Simulation summary

orthorhombic germanium(II) selenide (Pmmn) by r2SCAN -> cell volume V 94.96 Å³, number of atoms in the cell 4
monoclinic ordered Mg₀.₂₅Zn₀.₇₅O (Pc) by PBEsol -> cell volume V (16 atoms) 189.7 Å³
α-nickel sulphide by r2SCAN -> unit cell volume 52.59 Å³, number of formula units Z 2, volume per atom 13.15 Å³
rhombohedral sulfuric anhydride (R-3c) by PET-MAD-S 1.6 (machine-learned potential) -> cell volume V (hexagonal axes, 24 atoms) 183.1 Å³
tetragonal LiSbO₂ (P4mm) by LDA -> cell volume 55.39 Å³, number of atoms in the cell 4
orthorhombic Sr₂PbZr₃F₁₈ (Immm) by SevenNet-0+D3(BJ) (machine-learned potential) -> volume of the unit cell (48 atoms) 1062 Å³
cubic ZnNb₄S₈ (F-43m) by r2SCAN+rVV10 -> unit-cell volume 996.8 Å³, number of atoms in the cell 52, volume per atom 19.17 Å³
trigonal ordered GaTe₀.₅Se₀.₅ (P-3m1) by PBE+D3(BJ) -> unit cell volume (8 atoms) 217.9 Å³, volume per atom 27.24 Å³
Ta3Nb3C2As4 (P-3m1) by PBEsol -> unit cell volume (12 atoms) 181.4 Å³
tetragonal RbK₂Mn₂F₇ (I4/mmm) by MACE-MPA-0 (machine-learned potential) (remark: not the ground state) -> unit cell volume (Z = 2) 409.7 Å³, volume per atom 17.07 Å³
tetragonal NbPd₆Au (P4/mmm) by r2SCAN -> unit-cell volume 123.4 Å³, number of atoms in the cell 8
tetragonal UNiSb₂ (P4/nmm) by PBEsol (remark: not the ground state) -> volume of the unit cell 164.6 Å³, number of atoms in the cell 8
Hg3S2Se (P-3m1) by PBEsol -> volume of the unit cell (6 atoms) 127.3 Å³
tetragonal TiRuRhAl (P4mm) by r2SCAN -> unit-cell volume (4 atoms) 55.74 Å³
orthorhombic barium diiodide (Pnma) by r2SCAN -> cell volume V 518.5 Å³, number of atoms in the cell 12
orthorhombic HfZrTi₂S₈ (Amm2) by MACE-MPA-0 (machine-learned potential) -> cell volume 461.4 Å³, number of formula units Z 2
tetragonal HfTiMn₂Cu₈Ga₄ (I4/mmm) by PBEsol -> cell volume 421.9 Å³, number of formula units Z 2
1T-vanadium(IV) selenide by r2SCAN+D3(BJ) -> unit-cell volume 60.92 Å³, number of atoms in the cell 3
tetragonal AuNiSn₄ (I-4m2) by r2SCAN -> unit cell volume (Z = 2) 271.0 Å³
cobalt triantimonide skutterudite by r2SCAN -> volume of the conventional unit cell (32 atoms) 744.0 Å³
W3Mo (P21/m) by PBEsol -> unit-cell volume 125.0 Å³, number of formula units Z 2, volume per atom 15.63 Å³
monoclinic AlGa₃Se₄ (C2) by r2SCAN -> unit-cell volume 385.8 Å³, number of formula units Z 2, volume per atom 24.12 Å³
trigonal Th₂UO₆ (P-3m1) by r2SCAN -> cell volume V 128.8 Å³, number of atoms in the cell 9, volume per atom 14.31 Å³
HfNb5Pd2 (Immm) by OFR2 -> volume of the conventional unit cell (Z = 2) 275.0 Å³, volume per atom 17.19 Å³